Simulation summary

With HISS, we obtain for rock-salt beryllium sulphide a calculated VBM–CBM gap of 2.14 eV. In experiments on BeS (F-43m), the band gap is 5.5 eV.

With HSE06, we obtain for Mg on Hf's site in amorphous HfO2 (remark: this method missed its lab check; a learned potential made the glass) a SD of vertical charge transition level from E_VBM across defect sites (q: -1 → -2) of 0.27 eV.

With r2SCAN+U and HSE06, we obtain for Fe₃Al₂Si₃O₁₂ [Cc] (remark: signs depend on the cell's orientation) a piezoelectric charge coefficient d31 of -0.1 pC/N, a piezoelectric charge coefficient d32 of 0.2 pC/N, a piezoelectric charge coefficient d33 of 0.3 pC/N and a piezoelectric charge coefficient d35 of 0.8 pC/N.

With evGW0 from r2SCAN, we obtain for Mg₂ZnP₂ [P3m1] a lowest direct quasiparticle bandgap at the evGW₀ level of 2.49 eV.

Calculations on a (010) slab of La₃Co₂Ge₄ [C2/m] (slab thickness = 8.3 Å) with PBEsol yield a work function of 3.43 eV.

Calculations on IrO₂(101)/monoclinic ZrO₂(110) with r2SCAN+rVV10 yield a shortest film–substrate distance of 2.01 Å and an interface dipole potential step ΔV of 1.11 eV.

With MACE-MPA-0 (machine-learned potential), we obtain for LiIn3P2Se2 [P-4m2] a lowest zone-centre optic mode frequency (negative when imaginary) of 47.79 cm^-1.

Calculations on SrCu2SiS4 [I-42m] with r2SCAN yield a wavenumber of the highest-lying longitudinal polar phonon of 552 cm^-1.